DFT results

ZrHf₂ScN₄ (space group P2/m)
functional: r²SCAN
elastic stiffness constant C46: 27.8 GPa

Mg5TiPd6 (space group Cmmm)
functional: r²SCAN
elastic stiffness constant C44: 60.1 GPa
elastic stiffness constant C55: 58.6 GPa
elastic stiffness constant C66: 9.2 GPa

SnP₂O₇ (space group P2₁/c)
functional: r²SCAN
elastic stiffness constant C46: -10.8 GPa

ZnCu₂SiTe₂Se₂ (space group Fmm2)
functional: r²SCAN
elastic stiffness constant C11: 103 GPa
elastic stiffness constant C12: 29.2 GPa
elastic stiffness constant C13: 50.9 GPa
elastic stiffness constant C22: 114 GPa
elastic stiffness constant C23: 50.1 GPa
elastic stiffness constant C33: 86.9 GPa

FeBi₂CaO₆ (space group R3)
functional: r²SCAN+U
elastic stiffness constant C15: 1.2 GPa

Rh₄Zr₃Si₄ (space group Immm)
functional: r²SCAN
elastic stiffness constant C11: 275 GPa
elastic stiffness constant C12: 152 GPa
elastic stiffness constant C13: 152 GPa
elastic stiffness constant C22: 321 GPa
elastic stiffness constant C23: 115 GPa
elastic stiffness constant C33: 351 GPa

GaCoMo (space group I4mm)
functional: r²SCAN
elastic stiffness constant C11: 294 GPa
elastic stiffness constant C12: 114 GPa
elastic stiffness constant C13: 157 GPa
elastic stiffness constant C33: 271 GPa
elastic stiffness constant C44: 138 GPa
elastic stiffness constant C66: 94.0 GPa

La₅Te₄S (space group I4/mmm)
functional: r²SCAN+rVV10
elastic stiffness constant C11: 94.4 GPa
elastic stiffness constant C12: 65.7 GPa
elastic stiffness constant C13: 27.6 GPa
elastic stiffness constant C33: 133 GPa
elastic stiffness constant C44: 15.2 GPa
elastic stiffness constant C66: 73.7 GPa

NiCrO4 (space group Cmcm)
functional: r²SCAN+U
elastic stiffness constant C11: 237 GPa
elastic stiffness constant C12: 61.8 GPa
elastic stiffness constant C13: 69.7 GPa
elastic stiffness constant C22: 133 GPa
elastic stiffness constant C23: 35.1 GPa
elastic stiffness constant C33: 118 GPa

V₂Co₂O₇ (space group P2₁/c)
functional: r²SCAN+U
elastic stiffness constant C46: -0.1 GPa

MgPd2Ga2 (space group P4/mbm)
functional: r²SCAN
elastic stiffness constant C11: 188 GPa
elastic stiffness constant C12: 94.4 GPa
elastic stiffness constant C13: 101 GPa
elastic stiffness constant C33: 159 GPa
elastic stiffness constant C44: 57.5 GPa
elastic stiffness constant C66: 47.2 GPa

IrNiSbO₆ (space group P4₂nm)
functional: r²SCAN+U and HSE06
elastic stiffness constant C11: 269 GPa
elastic stiffness constant C12: 186 GPa
elastic stiffness constant C13: 153 GPa
elastic stiffness constant C33: 450 GPa
elastic stiffness constant C44: 111 GPa
elastic stiffness constant C66: 197 GPa

FeGaB₂O₆ (space group R-3)
functional: r²SCAN+U
elastic stiffness constant C11: 431 GPa
elastic stiffness constant C12: 157 GPa
elastic stiffness constant C13: 115 GPa
elastic stiffness constant C33: 273 GPa
elastic stiffness constant C44: 91.9 GPa
elastic stiffness constant C14: 21.3 GPa

YPd6Cu (space group P4/mmm)
functional: r²SCAN
elastic stiffness constant C11: 181 GPa
elastic stiffness constant C12: 134 GPa
elastic stiffness constant C13: 140 GPa
elastic stiffness constant C33: 185 GPa
elastic stiffness constant C44: 72.4 GPa
elastic stiffness constant C66: 60.8 GPa

Bi₃CuTi₂ (space group P-4m2)
functional: r²SCAN
elastic stiffness constant C11: 136 GPa
elastic stiffness constant C12: 75.7 GPa
elastic stiffness constant C13: 52.5 GPa
elastic stiffness constant C33: 135 GPa
elastic stiffness constant C44: 40.3 GPa
elastic stiffness constant C66: 74.3 GPa

shandite-type In₂Ni₃S₂
functional: r²SCAN
elastic stiffness constant C11: 141 GPa
elastic stiffness constant C12: 64.9 GPa
elastic stiffness constant C13: 54.6 GPa
elastic stiffness constant C33: 150 GPa
elastic stiffness constant C44: 44.0 GPa
elastic stiffness constant C14: -12.2 GPa

La6YTe8 (space group Fm-3m)
functional: r²SCAN+rVV10
elastic stiffness constant C11: 132 GPa
elastic stiffness constant C12: 11.7 GPa
elastic stiffness constant C44: 13.8 GPa

C₆H₄Cl₂N₂Ni (space group Pnma)
functional: r²SCAN+rVV10
remark: elastically unstable
elastic stiffness constant C11: 36.2 GPa
elastic stiffness constant C12: 10.7 GPa
elastic stiffness constant C13: 12.2 GPa
elastic stiffness constant C22: 47.6 GPa
elastic stiffness constant C23: 6.1 GPa
elastic stiffness constant C33: 39.4 GPa

Nb4GeC2P (space group P-6m2)
functional: r²SCAN
elastic stiffness constant C11: 335 GPa
elastic stiffness constant C12: 145 GPa
elastic stiffness constant C13: 167 GPa
elastic stiffness constant C33: 334 GPa
elastic stiffness constant C44: 187 GPa

C₅H₄BrClCuN (space group P2₁/c)
functional: r²SCAN+rVV10
elastic stiffness constant C46: 1.3 GPa

CuCoSc₂C (space group P4/mmm)
functional: r²SCAN
elastic stiffness constant C11: 269 GPa
elastic stiffness constant C12: 38.6 GPa
elastic stiffness constant C13: 44.9 GPa
elastic stiffness constant C33: 362 GPa
elastic stiffness constant C44: 49.9 GPa
elastic stiffness constant C66: 52.4 GPa

MnCu₂SiS₄ (space group I-42m)
functional: r²SCAN
elastic stiffness constant C11: 111 GPa
elastic stiffness constant C12: 74.9 GPa
elastic stiffness constant C13: 67.4 GPa
elastic stiffness constant C33: 105 GPa
elastic stiffness constant C44: 41.4 GPa
elastic stiffness constant C66: 43.9 GPa

Ca2AsI (space group R-3m)
functional: r²SCAN+rVV10
elastic stiffness constant C11: 74.6 GPa
elastic stiffness constant C12: 20.4 GPa
elastic stiffness constant C13: 19.4 GPa
elastic stiffness constant C33: 55.7 GPa
elastic stiffness constant C44: 20.9 GPa
elastic stiffness constant C14: 3.2 GPa

Ba3Pd2Ag (space group R-3c)
functional: r²SCAN
elastic stiffness constant C11: 48.4 GPa
elastic stiffness constant C12: 31.6 GPa
elastic stiffness constant C13: 21.2 GPa
elastic stiffness constant C33: 69.1 GPa
elastic stiffness constant C44: 11.6 GPa
elastic stiffness constant C14: -0.1 GPa

YSc2MgZn4 (space group R-3m)
functional: r²SCAN
elastic stiffness constant C11: 126 GPa
elastic stiffness constant C12: 36.9 GPa
elastic stiffness constant C13: 51.8 GPa
elastic stiffness constant C33: 101 GPa
elastic stiffness constant C44: 36.2 GPa
elastic stiffness constant C14: -18.0 GPa

Ga₁₂RuSc₄ (space group Im-3m)
functional: r²SCAN
elastic stiffness constant C11: 165 GPa
elastic stiffness constant C12: 62.7 GPa
elastic stiffness constant C44: 35.5 GPa

SrMg9Zn3 (space group C2/m)
functional: r²SCAN
elastic stiffness constant C46: -0.4 GPa

Sn₃Au₂Pt (space group R-3c)
functional: r²SCAN
elastic stiffness constant C11: 133 GPa
elastic stiffness constant C12: 93.8 GPa
elastic stiffness constant C13: 75.1 GPa
elastic stiffness constant C33: 175 GPa
elastic stiffness constant C44: 36.5 GPa
elastic stiffness constant C14: -0.2 GPa

C₁₄H₁₂CuN₄O₄ (space group C2/c)
functional: r²SCAN+rVV10
elastic stiffness constant C44: 13.0 GPa
elastic stiffness constant C55: 4.5 GPa
elastic stiffness constant C66: 10.9 GPa
elastic stiffness constant C15: 4.3 GPa
elastic stiffness constant C25: -0.2 GPa
elastic stiffness constant C35: -1.9 GPa

Cu₂Se₃S (space group Pm)
functional: r²SCAN
elastic stiffness constant C44: 30.9 GPa
elastic stiffness constant C55: 47.3 GPa
elastic stiffness constant C66: 18.8 GPa
elastic stiffness constant C15: -4.6 GPa
elastic stiffness constant C25: -1.1 GPa
elastic stiffness constant C35: -1.7 GPa

NbCuO₃ (space group P2₁/c)
functional: r²SCAN
elastic stiffness constant C11: 252 GPa
elastic stiffness constant C12: 171 GPa
elastic stiffness constant C13: 150 GPa
elastic stiffness constant C22: 285 GPa
elastic stiffness constant C23: 146 GPa
elastic stiffness constant C33: 226 GPa

Ta₂K₄S₁₁ (space group P-1)
functional: r²SCAN+rVV10
elastic stiffness constant C44: 9.1 GPa
elastic stiffness constant C55: 6.7 GPa
elastic stiffness constant C66: 6.4 GPa
elastic stiffness constant C14: -2.5 GPa
elastic stiffness constant C15: -1.4 GPa
elastic stiffness constant C16: -1.2 GPa